At the r2SCAN level, orthorhombic Ni$_{2}$PtCu [Cmmm, No. 65] shows a volume of the unit cell of 97.12 Å³ and a number of formula units Z of 2.
According to PET-MAD-S 1.6 (machine-learned potential), cubic NaSi [Fm-3m, No. 225] has a unit cell volume (Z = 4) of 195.8 Å³.
According to r2SCAN, tetragonal Zr$_{2}$Ti$_{2}$BiSb [I4mm, No. 107] has a volume of the unit cell of 254.4 Å³ and a number of atoms in the cell of 12.
At the LAK level, cubic K$_{2}$SnWO$_{6}$ [Fm-3m, No. 225] shows a volume of the conventional unit cell of 512.4 Å³, a number of formula units Z of 4 and a volume per atom of 12.81 Å³.
According to r2SCAN, tetragonal Pd$_{9}$CuSn$_{2}$ [P4/mmm, No. 123] has a unit-cell volume (Z = 1) of 185.0 Å³.
According to PET-MAD-S 1.6 (machine-learned potential), tetragonal HgAl$_{8}$ [I4/mmm, No. 139] has a volume of the unit cell of 300.3 Å³, a number of formula units Z of 2 and a volume per atom of 16.68 Å³.
According to rev-vdW-DF2, monoclinic ZrTi$_{3}$Se$_{8}$ [P2/m, No. 10] has a cell volume of 267.8 Å³ and a number of formula units Z of 1.
According to r2SCAN+D3(BJ), triclinic C$_{6}$H$_{12}$N$_{2}$O$_{4}$ [P-1, No. 2] has a unit cell volume of 190.6 Å³, a number of atoms in the cell of 24 and a volume per atom of 7.943 Å³.
At the r2SCANh level, trigonal Zn$_{8}$SnGe$_{7}$Te$_{8}$O$_{48}$ [P312, No. 149] shows a cell volume V (72 atoms) of 776.9 Å³.
At the r2SCAN+U level, monoclinic HgCoF$_{5}$ [C2/c, No. 15] shows a unit cell volume of 395.6 Å³, a number of formula units Z of 4 and a volume per atom of 14.13 Å³.
At the HSE06+D3(BJ) level, monoclinic GaSe [C2/m, No. 12] shows a volume of the unit cell (Z = 4) of 189.3 Å³.
At the SevenNet-l3i5 (machine-learned potential) level, triclinic Zn$_{3}$P$_{2}$O$_{8}$ [P-1, No. 2] shows a cell volume of 153.7 Å³, a number of atoms in the cell of 13 and a volume per atom of 11.82 Å³.